Within r²SCAN+rVV10, Cd2Ge2AsP3 (C2) is found to have a mean atomic volume of 22.9 Å^3/atom.

Within r²SCAN+rVV10, cubic K3SmSb2 (#206) is found to have a mean atomic volume of 40.3 Å^3/atom.

Ba2Zn6Si3 (P-62m) was studied in r²SCAN, where its mean atomic volume equals 20.8 Å^3/atom.

V2OF5 (P1) was studied in r²SCAN+U, where its mean atomic volume equals 12.6 Å^3/atom.

Within r²SCAN, monoclinic Au6ZnSn (#12) is found to have a mean atomic volume of 18.4 Å^3/atom.

monoclinic CdHgZn2Se4 (#8) (uniaxial strain ∥ [100]: +1%) was studied in r²SCAN, where its mean atomic volume equals 25.9 Å^3/atom.

Within r²SCAN+rVV10, Cs4PbGe3Cl12 (Im-3m) is found to have a mean atomic volume of 30.4 Å^3/atom.

rhombohedral ZnInAsS (#160) was studied in WC, where its mean atomic volume equals 24.4 Å^3/atom.